scheelite-type NaO4Tc [I4_1/a]
functional: r2SCAN + SOC
r2SCAN-calculated gap including spin-orbit effects: 3.18 eV

chalcopyrite-type N2NaP
functional: r2SCAN + SOC
r2SCAN-calculated gap including spin-orbit effects: 5.30 eV